{"formula": "yttrium iridium phosphide (YIrP)", "sg": "P2₁3", "xc": "r2SCAN meta-GGA", "ε_2^inter(3 eV)": 13, "ε_2^inter(5 eV)": 7.8}
{"formula": "AgIn3As2S2", "sg": "P-4m2", "xc": "r2SCAN meta-GGA", "lowest Γ-point phonon frequency excluding acoustic modes (imaginary reported as negative) [1/cm]": 31.38}
{"formula": "SrAg2Te2", "sg": "P-3m1", "xc": "evGW0@PBEsol", "calculated lowest direct band-gap energy E_dir [eV]": 1.671}
{"formula": "ZnSiAs₂", "sg": "R3m", "case": "at 6 GPa", "xc": "HSE06 hybrid DFT", "lowest Γ-point phonon frequency excluding acoustic modes (imaginary reported as negative) [1/cm]": 57.84}
{"formula": "cubic ZnSe(110) on a tetragonal AgInS₂(110) substrate", "xc": "r2SCAN+rVV10 with dielectric-dependent hybrid r2SCAN band edges", "remark": "not checked against measurements", "valence band offset (ZnSe relative to AgInS₂) [eV]": 0.00, "conduction band offset (ZnSe relative to AgInS₂) [eV]": 1.00}
{"formula": "rubidium protactinium plutonium oxide (Rb₂PaPuO₆)", "sg": "P4/mmm", "xc": "r2SCAN meta-GGA", "splitting between the top valence band and the next same-spin band [eV]": 0.00}
{"formula": "Ca₂AuO₂I", "sg": "R3̄m", "case": "+0.75% biaxial strain in the (10-10) plane", "xc": "r2SCAN meta-GGA", "remark": "doubtful: the k-mesh, or the interpolation on it, may be too coarse", "refractive index at a wavelength of 193 nm": 2.291, "k at 193 nm": 1.279}
{"formula": "amorphous As₂₀S₃₂Sb₂₂Se₂₆", "xc": "r2SCAN+rVV10", "remark": "a learned potential made the glass", "volumetric mass density [g/cm^3]": 4.29}
{"formula": "Ag₃ThI₂Br₆", "sg": "C2/m", "xc": "r2SCAN+rVV10", "ε_2^inter(0.5 eV)": 3.9, "ε_2^inter(0.75 eV)": 2.4, "ε_2^inter(1 eV)": 2.6, "ε_2^inter(1.25 eV)": 1.5, "ε_2^inter(1.5 eV)": 1.3, "ε_2^inter(2 eV)": 0.49}
{"formula": "scandium iridium telluride (Sc₆IrTe₂)", "sg": "P6̄2m", "xc": "r2SCAN meta-GGA", "slope of ln(magnetic moment) vs. ln(volume)": 3.17, "modulus of hydrostatic compression [GPa]": 78.4}
{"formula": "NiSeO₄", "sg": "C2/c", "xc": "r2SCAN+U", "electron effective mass m_n* (density of states) [m_0]": 3.5, "300 K effective density of conduction-band states N_C [cm^-3]": 1.7e+20, "energy difference from the first conduction band to the next with the same spin [eV]": 0.85, "hole effective mass [m_0]": 6.4, "density of states effective mass of holes [m_0]": 14, "valence-band effective DOS at 300 K [cm^-3]": 1.3e+21}
{"formula": "LiNdP₄O₁₂", "sg": "C2/c", "case": "at 300 K", "xc": "r2SCAN meta-GGA", "frequency ω at which the normalized cumulative κ_L of 100 nm grains reaches 50% [1/cm]": 62, "frequency ω at which the normalized cumulative κ_L of 100 nm grains reaches 90% [1/cm]": 268}
{"formula": "Gd2MnN2", "sg": "I4/mmm", "xc": "r2SCAN meta-GGA", "largest site-resolved magnetic moment [μ_B]": 6.93, "J_s [T]": 1.63, "unsigned degree of spin polarisation at E_F [%]": 75, "FM stabilisation energy against the most favourable competing order [meV per magnetic atom]": -96}
{"formula": "AgCuZnGeTe₄", "sg": "I4̄", "xc": "r2SCAN meta-GGA", "bulk modulus [GPa]": 50}
{"formula": "cesium vanadium bromide (CsVBr₃)", "sg": "P6₃/mmc", "case": "at 300 K", "xc": "r2SCAN+U+rVV10", "κ_ph ∥ a [W/(m·K)]": 0.56, "κ_ph ∥ b [W/(m·K)]": 0.56, "c-axis lattice thermal conductivity [W/(m·K)]": 2.0}
{"formula": "YAgIn", "sg": "P-62m", "xc": "r2SCAN meta-GGA", "avg. Bader charge (Y) [e]": 1.65, "avg. Bader charge (Ag) [e]": -1.23, "avg. Bader charge (In) [e]": -0.43}
{"formula": "Mg₅Ir₂AgIn₂ intermetallic", "sg": "P4/mbm", "xc": "r2SCAN meta-GGA", "abs. cross section per particle volume (small sphere in water, 400–700 nm) [μm²/μm³]": 18, "abs. cross section per particle volume (small sphere in water, 700–1350 nm) [μm²/μm³]": 4.0}
{"formula": "calcium nickel silicide (Ca₃NiSi₃)", "sg": "C2/m", "xc": "r2SCAN meta-GGA", "CIE 1976 lightness": 71, "CIELAB a*": 0.00, "CIELAB b* (+ yellow, − blue)": -1, "chroma (C*_ab)": 1}
{"formula": "TaPd₂Pt₈ intermetallic", "sg": "C2/m", "xc": "r2SCAN meta-GGA", "principal EFG component V_zz at the Ta site [×10²¹ V/m²]": -4.67, "tantalum electric field gradient (EFG) asymmetry parameter": 0.22, "Ta quadrupolar coupling constant C_Q (absolute value) [MHz]": 358, "position of the highest-frequency peak in the tantalum NQR spectrum [MHz]": 76.4, "principal EFG component V_zz at the Pd site [×10²¹ V/m²]": 1.16}
{"formula": "Rh3Te4", "sg": "C2/m", "case": "(100) surface, ending in Rh over Te and, on the other side, ending in Te over Te and Rh", "xc": "r2SCAN meta-GGA", "average surface energy [J m⁻²]": 0.64, "average of the principal surface stresses (mean of both faces, tension positive) [N/m]": 0.7}
{"formula": "calcium yttrium oxide (CaY₂O₄)", "sg": "Cmcm", "case": "magnesium incorporated on the yttrium sublattice, in the growth that favours it most", "xc": "r2SCAN with HSE06 band edges", "defect formation energy ΔH_D,q (q = +2, E_F = E_V) [eV]": 0.74, "defect formation energy ΔH_D,q (q = 0, E_F = E_V) [eV]": 1.55, "defect formation energy ΔH_D,q (q = -1, E_F = E_V) [eV]": 2.70}
{"formula": "SrCaP2", "sg": "P-62m", "case": "(11-20) surface", "xc": "r2SCAN+rVV10", "γ_surf [J m⁻²]": 0.89}
{"formula": "calcium titanium tin oxide (CaTi₂SnO₆)", "sg": "Pmc2₁", "xc": "the Bethe-Salpeter equation (on r2SCAN's bands)", "S_1 exciton binding energy (BSE) [eV]": 0.301, "energy spacing from the lowest singlet exciton (S_1) to the first nondark one [meV]": 0.000, "singlet–triplet energy gap ΔE_ST [meV]": 34.2}
{"formula": "Ca₂C₂H", "sg": "C2/c", "xc": "r2SCAN meta-GGA", "ħω_p [eV]": 1.69, "Fermi-surface rms average of v_F [×10⁵ m/s]": 2.38, "interconnect figure of merit ρλ [×10⁻¹⁶ Ω m²]": 43.6, "smallest principal plasma frequency [eV]": 1.53, "max. plasma freq. [eV]": 1.82, "ρλ product along the best axis [×10⁻¹⁶ Ω m²]": 40.0}